Calculated properties

According to r2SCAN with independent particles and HSE06's gap, Mo₃AlMgLiO₁₂ (#2) has a ν_d of 31.9, a polarization-dependent absorption edge shift of 0.18 eV, an IPA optical dielectric constant of 3.59, a maximum theoretical power conversion efficiency (PCE) of a solar absorber layer 500 nm thick of 0.0 % and an absorption coefficient at 589 nm of 0.00 per μm.